| formula | space group | theory | polycrystalline shear modulus in the Voigt-Reuss-Hill approximation [GPa] | Young's modulus (Voigt–Reuss–Hill average) [GPa] | max. Γ phonon freq. (computed cell) [cm-1] | ΔE relative to the F-43m configuration [meV/atom] | isotropic Poisson ratio (VRH) | longitudinal sound speed in the polycrystalline material [km/s] |
|---|---|---|---|---|---|---|---|---|
| Fe7InCN | P42/mmc | MACE-MPA-0 (machine-learned potential) | 88.19 | 229.7 | 593.9 | -8.977 | 0.302 | 6.283 |